DFT results

| Compound | Symmetry | Theory | Remark | Result |
|---|---|---|---|---|
| GeBiSbTe4 | C2/m | r2SCAN+rVV10 | - | volume of the conventional unit cell (Z = 4) 892.1 Å³ |
| Th2InTe | Cmcm | r2SCAN+rVV10 | - | volume of the conventional unit cell (Z = 4) 489.4 Å³ |
| VTiCN | P4/mmm | LDA | - | volume of the conventional unit cell (Z = 1) 35.53 Å³ |
| Ca2CoFe2N3 | C2/m | r²SCAN | - | volume of the conventional unit cell (16 atoms) 236.8 Å³ |
| Mg2ZnCd2HgTe6 | Cm | PET-OMat-S+D3(BJ) (machine-learned potential) | - | volume of the conventional unit cell 793.8 Å³; number of atoms in the cell 24 |
| CsBa2Br5 | I4/mcm | r2SCAN+rVV10 | - | volume of the conventional unit cell (32 atoms) 1170 Å³ |
| InGaAl2P4 | I-4 | PBEsol | - | volume of the conventional unit cell (16 atoms) 343.6 Å³ |
| Mg3LuSc2N3O3 | C2/m | HISS | - | volume of the conventional unit cell 261.8 Å³; number of formula units Z 2 |
| ZnIrMoS4 | Imm2 | r²SCAN | - | volume of the conventional unit cell 509.3 Å³; number of formula units Z 4 |
| BaY2CoO5 | Immm | SevenNet-0 (machine-learned potential) | - | volume of the conventional unit cell (Z = 2) 255.8 Å³; volume per atom 14.21 Å³ |
| La2Ga3Al3 | P-6m2 | r²SCAN | - | volume of the conventional unit cell (8 atoms) 175.2 Å³ |
| AgMnF5 | C2/c | r²SCAN | - | volume of the conventional unit cell (Z = 4) 408.2 Å³ |
| HgCdSTe | R3m | PET-OMat-S (machine-learned potential) | - | volume of the conventional unit cell (hexagonal axes) 378.7 Å³; number of atoms in the cell 12 |
| Mg2TiO3 | P63/mmc | r²SCAN | - | volume of the conventional unit cell 111.7 Å³; number of formula units Z 2 |
| Y2AgPO2 | P63/mmc | r²SCAN | - | volume of the conventional unit cell 201.1 Å³; number of atoms in the cell 12; volume per atom 16.76 Å³ |
| AgCuFe2O4 | P-6m2 | HSE06 | doubtful: the run may have ended in a false, metastable or unconverged electronic or spin state | volume of the conventional unit cell (8 atoms) 85.74 Å³ |
| NaHSO4 | Cc | r2SCAN+rVV10 | - | volume of the conventional unit cell (Z = 4) 330.4 Å³ |
| YTaO4 | C2/m | SevenNet-0 (machine-learned potential) | - | volume of the conventional unit cell 375.2 Å³; number of formula units Z 4 |
| CdTlPSe | R3m | WC | - | volume of the conventional unit cell (hexagonal axes) 337.7 Å³; number of atoms in the cell 12 |
| CaMnP2 | P4/nmm | r²SCAN | - | volume of the conventional unit cell (Z = 2) 150.6 Å³ |
| GeSiO4 | Cmmm | vdW-DF3-opt1 | - | volume of the conventional unit cell 102.8 Å³; number of formula units Z 2 |
| Hf2GeN2O3 | Cmc21 | MACE-MPA-0+D3(BJ) (machine-learned potential) | - | volume of the conventional unit cell (Z = 4) 421.8 Å³ |
| orthorhombic perovskite LaScO3 | - | PBEsol | - | volume of the conventional unit cell (Z = 4) 261.3 Å³ |
| AgAlSeTe | Cc | rev-vdW-DF2 | - | volume of the conventional unit cell (16 atoms) 447.8 Å³; volume per atom 27.99 Å³ |
| PbSnSTe | Cm | r²SCAN | - | volume of the conventional unit cell (16 atoms) 484.4 Å³ |
| HgZn3S4 | P3m1 | MACE-MPA-0 (machine-learned potential) | - | volume of the conventional unit cell 174.2 Å³; number of formula units Z 1 |
| Na2ScMnF7 | Ima2 | PBE+U | - | volume of the conventional unit cell 647.7 Å³; number of formula units Z 4 |
| Cs3Na2Al3TiF18 | R3m | r²SCAN | - | volume of the conventional unit cell (hexagonal axes, Z = 3) 1430 Å³ |
| Li2HgO2 | Fddd | r²SCAN | - | volume of the conventional unit cell 460.8 Å³; number of atoms in the cell 40 |
| ErP | Fm-3m | PBEsol | not the ground state | volume of the conventional unit cell (Z = 4) 171.4 Å³; volume per atom 21.43 Å³ |
| B2PN | R3m | r²SCAN | - | volume of the conventional unit cell (hexagonal axes, Z = 3) 105.6 Å³ |
| CdZrTeO6 | P312 | r2SCAN+rVV10 | - | volume of the conventional unit cell (9 atoms) 117.0 Å³; volume per atom 13.00 Å³ |